Calculated properties

V_Al–Ca_Al in wurtzite aluminum nitride was studied in HSE06 hybrid DFT (remark: Ca_Al–v_Al can rearrange into a lower defect; v_Al can rearrange into a lower defect), where its pair binding energy (> 0 is attractive) for Fermi level in the middle of the gap equals -0.34 eV.
Within HSE06 hybrid DFT, V_As–B_Ga in cubic gallium arsenide (remark: the host may rearrange around B_Ga–v_As(-1); B_Ga–v_As can rearrange into a lower defect; v_As can rearrange into a lower defect) is found to have a pair binding energy (> 0 is attractive) for Fermi level at the conduction band minimum of -0.29 eV.
H_i–V_Zn in IGZO (P2/m, No. 10) (long-range-ordered alloy) was studied in r2SCAN meta-GGA (remark: the host may rearrange around v_Zn–H_i(+2); a lower state of v_Zn–H_i(+2) may be missing; the host may rearrange around v_Zn(+1); a lower state of v_Zn(+1) may be missing), where its pair binding energy (> 0 is attractive) for (V_Zn-H_i)^•• from V_Zn^• + H_i^• equals 1.06 eV.
Within HSE06 hybrid DFT, Si on Ga's site next to Te on As's site in CuAu-I ordered InGaAs2 (P-4m2) (an ordered alloy) is found to have a pair binding energy (> 0 is attractive) for Fermi level at the valence band maximum of -0.46 eV, a pair binding energy (> 0 is attractive) for Fermi level in the middle of the gap of -0.46 eV, a pair binding energy (> 0 is attractive) for Fermi level at the conduction band minimum of -0.46 eV and a pair binding energy (> 0 is attractive) for neutral defects of -0.46 eV.
Within r2SCAN meta-GGA, N_O–Ca_Ga in monoclinic gallium(III) oxide (remark: Ca_Ga–N_O(+1) has rearranged away from the named sites; the host may rearrange around Ca_Ga–N_O(+1)) is found to have a pair binding energy (> 0 is attractive) for (Ca_Ga-N_O)^• from Ca_Ga′ + N_O^•• of 1.14 eV.
S_O–C_O in alpha-quartz silica (P3221, No. 154) was studied in PBE0 (remark: C_O–S_O(+3) may not be converged), where its pair binding energy (> 0 is attractive) for (C_O-S_O)^••• from C_O^•• + S_O^• equals 0.73 eV.
Within HSE06 hybrid DFT, Y_Zr–Y_Zr in HZO (Pc, No. 7) (long-range-ordered alloy) (remark: the host may rearrange around Y_Zr–Y_Zr(+1); the host may rearrange around Y_Zr(+1)) is found to have a pair binding energy (> 0 is attractive) for (Y_Zr-Y_Zr)^• from Y_Zr^× + Y_Zr^• of 0.90 eV.
Ge_Si–Ge_Si in c-silicon was studied in HSE06 hybrid DFT, where its pair binding energy (> 0 is attractive) for Fermi level at the valence band maximum equals 0.00 eV, its pair binding energy (> 0 is attractive) for Fermi level in the middle of the gap equals 0.00 eV, its pair binding energy (> 0 is attractive) for Fermi level at the conduction band minimum equals 0.00 eV and its pair binding energy (> 0 is attractive) for neutral defects equals 0.00 eV.
Within HSE06 hybrid DFT, Mg on Ti's site next to Mg on Ti's site in anatase TiO2 (I41/amd) is found to have a pair binding energy (> 0 is attractive) for Fermi level in the middle of the gap of -0.39 eV and a pair binding energy (> 0 is attractive) for Fermi level at the conduction band minimum of -0.39 eV.
Within HSE06 hybrid DFT, N on O's site next to N on O's site in hexagonal La2O3 (P-3m1) (remark: the host may rearrange around N_O(+2); a level of N_O–N_O may be missing) is found to have a pair binding energy (> 0 is attractive) for (N_O-N_O)^•• from N_O^× + N_O^•• of 3.44 eV.
Sc_Zr–Cl_O in monoclinic zirconium dioxide was studied in PBE0 (remark: the host may rearrange around Cl_O–Sc_Zr(+4); the host may rearrange around Cl_O(+3); the host may rearrange around Sc_Zr(+1)), where its pair binding energy (> 0 is attractive) for (Cl_O-Sc_Zr)^•••• from Cl_O^••• + Sc_Zr^• equals 1.01 eV.
Zn_In–Zn_In in zincblende indium phosphide was studied in HSE06 hybrid DFT, where its pair binding energy (> 0 is attractive) for (Zn_In-Zn_In)′′ from Zn_In′ + Zn_In′ equals -0.31 eV.
Within HSE06 hybrid DFT, C_Si–B_Si in zincblende SiGe (long-range-ordered alloy) (remark: B_Si–C_Si(-1) can rearrange into a lower defect; B_Si(-1) can rearrange into a lower defect; C_Si(0) can rearrange into a lower defect) is found to have a pair binding energy (> 0 is attractive) for Fermi level at the valence band maximum of -0.12 eV, a pair binding energy (> 0 is attractive) for Fermi level in the middle of the gap of -0.12 eV, a pair binding energy (> 0 is attractive) for Fermi level at the conduction band minimum of -0.12 eV and a pair binding energy (> 0 is attractive) for neutral defects of -0.12 eV.
Si_Ge–S_Ge in diamond-cubic germanium (Fd-3m, No. 227) was studied in HSE06 hybrid DFT, where its pair binding energy (> 0 is attractive) for (S_Ge-Si_Ge)^•• from S_Ge^•• + Si_Ge^× equals -0.05 eV, its pair binding energy (> 0 is attractive) for (S_Ge-Si_Ge)^• from S_Ge^• + Si_Ge^× equals 0.01 eV and its pair binding energy (> 0 is attractive) for (S_Ge-Si_Ge)^× from S_Ge^× + Si_Ge^× equals 0.05 eV.
Cu_i–Ca_Hf in monoclinic hafnia (P21/c, No. 14) was studied in HSE06 hybrid DFT (remark: the host may rearrange around Ca_Hf(0)), where its pair binding energy (> 0 is attractive) for (Ca_Hf-Cu_i)^•• from Ca_Hf^× + Cu_i^•• equals 0.35 eV.
Within HSE06 hybrid DFT, N on P's site next to Si on Ga's site in zinc-blende GaP (F-43m) is found to have a pair binding energy (> 0 is attractive) for Fermi level at the valence band maximum of -0.07 eV, a pair binding energy (> 0 is attractive) for Fermi level in the middle of the gap of -0.07 eV, a pair binding energy (> 0 is attractive) for Fermi level at the conduction band minimum of 0.80 eV and a pair binding energy (> 0 is attractive) for neutral defects of 0.40 eV.